compound, space group, method, remark, net moment per formula unit [μB]
trigonal MnCo3Ge2, No. 164, DFT (r2SCAN), -, 6.09
tetragonal HfZr4N4, No. 87, DFT (r2SCAN), -, 0.00
rhombohedral Bi7ScGe6O24, No. 146, r2SCANh, -, 0.00
orthorhombic Nb2RuIrO8, No. 65, DFT (PBE), another spin order may be lower, 0.90
Th3P4-type Th3As4, -, r2SCAN+rVV10, -, 0.00
thiospinel CuNi2S4, -, r2SCAN+rVV10, -, 1.01
tetragonal YAu4In5Sn2, No. 111, DFT (PBEsol), -, 0.00
tetragonal Sc4ZrN5, No. 87, DFT (r2SCAN), -, 0.00